First-principles data

Task: estimate the r2SCAN result for TiOF (P4/mmm) (wavelength: 633, thickness: 10).
Answer: redness a* 3, yellowness b* 28, chroma C* 28, share of sunlight that a flat surface absorbs 28 %, transmittance of daylight through a film 10 nm thick 90 % and width of the hyperbolic range of photon energy 0.71 eV